Formula & Symmetry & Method & Remark & Result \\
\hline
YNi5Sb3 & Cmcm & r2SCAN meta-GGA & - & cell volume V 600.5 Å³; number of formula units Z 4; volume per atom 16.68 Å³ \\
InZnAgSe$_3$ & #8 & DFT (PBEsol) & - & volume of the unit cell 307.2 Å³; number of formula units Z 2 \\
Mg3Ru2Ag & P4/mmm & AM05 & - & volume of the unit cell 95.64 Å³; number of atoms in the cell 6 \\
ordered ZnSe$_{0.125}$Te$_{0.875}$ & #25 & PET-OMat-S (machine-learned potential) & - & cell volume (16 atoms) 460.6 Å³ \\
Hf2TaNbC4 & Cmmm & DFT (PBEsol) & - & unit-cell volume 184.6 Å³; number of formula units Z 2 \\
K16Hg5Te8 & P4/mmm & r2SCAN+rVV10 & - & unit-cell volume (29 atoms) 1094 Å³ \\
LiAuF4 & C2/c & r2SCAN meta-GGA & - & cell volume V (24 atoms) 307.4 Å³ \\
W$_2$NCl$_8$ & #2 & r2SCAN+rVV10 & - & cell volume V (Z = 1) 266.3 Å³ \\
Li2TaNbO6 & Amm2 & AM05 & - & volume of the unit cell (20 atoms) 285.1 Å³ \\
LaCd3(CN2)2F5 & Cm & HSE06 hybrid DFT & - & cell volume V 398.1 Å³; number of atoms in the cell 30; volume per atom 13.27 Å³ \\
Sn$_2$GaPtBa & #107 & HISS & - & volume of the unit cell (10 atoms) 248.8 Å³; volume per atom 24.88 Å³ \\
AgCa$_2$Si$_3$ & #69 & r2SCAN meta-GGA & - & unit cell volume 1031 Å³; number of formula units Z 8 \\
NiTiGe & #189 & HSE06 hybrid DFT & - & volume of the unit cell 122.6 Å³; number of formula units Z 3 \\
Ir$_2$CeP$_2$ & #129 & MACE-MPA-0 (machine-learned potential) & - & cell volume V 167.1 Å³; number of atoms in the cell 10 \\
Y3Al & Pm-3m & DFT-LDA & - & volume of the conventional unit cell (4 atoms) 100.7 Å³ \\
GaY$_4$N$_5$ & #71 & DFT (PBEsol) & - & unit cell volume (Z = 2) 269.5 Å³ \\
BiGaTeO6 & P312 & optB86b-vdW & - & unit cell volume (Z = 1) 117.3 Å³ \\
CuYSrS$_2$Se & #63 & PET-OMat-S (machine-learned potential) & - & unit cell volume 559.6 Å³; number of atoms in the cell 24; volume per atom 23.32 Å³ \\
D022 niobium trialuminide & - & revPBE & - & cell volume (Z = 2) 129.8 Å³ \\
CrVTiN$_3$ & #164 & DFT-LDA & - & unit cell volume 102.2 Å³; number of atoms in the cell 12; volume per atom 8.520 Å³ \\
UNiGa & P-62m & HSE06 hybrid DFT & doubtful: it relaxed to a cell whose proportions differ from the given one's by over 8% & volume of the unit cell 158.2 Å³; number of formula units Z 3 \\
Ta$_2$TiScC$_4$ & #10 & r2SCAN meta-GGA & - & cell volume (8 atoms) 89.12 Å³; volume per atom 11.14 Å³ \\
YRhB$_2$O$_6$ & #148 & r2SCAN meta-GGA & - & cell volume (hexagonal axes, 30 atoms) 312.9 Å³ \\
Ni$_4$V$_3$Si$_4$ & #71 & r2SCAN meta-GGA & - & unit cell volume (Z = 2) 273.0 Å³; volume per atom 12.41 Å³ \\
BiLaBa & #44 & DFT (PBE) & - & volume of the unit cell 473.4 Å³; number of atoms in the cell 12 \\
ZnLi$_2$Ge & #216 & DFT-LDA & - & conventional cell volume 215.2 Å³; number of atoms in the cell 16 \\
Pb$_2$Ir$_3$Eu$_5$ & #199 & PBE+U & - & cell volume 1129 Å³; number of atoms in the cell 40; volume per atom 28.23 Å³ \\
TaP & P-6m2 & r2SCAN meta-GGA & - & volume of the conventional unit cell (Z = 1) 31.56 Å³ \\
Cu$_2$Pd$_5$Si & #55 & r2SCAN meta-GGA & - & conventional cell volume 219.0 Å³; number of formula units Z 2; volume per atom 13.69 Å³ \\
Co$_{13}$Zr$_4$C$_4$ & #65 & DFT (PBE) & - & volume of the unit cell 500.6 Å³; number of atoms in the cell 42 \\
Fe2As & P4/nmm & HSE06 hybrid DFT & - & cell volume V (6 atoms) 87.59 Å³; volume per atom 14.60 Å³ \\
ordered Hf$_{0.75}$Zr$_{0.25}$O$_2$ & #215 & DFT (PBEsol) & - & unit-cell volume 128.9 Å³; number of atoms in the cell 12 \\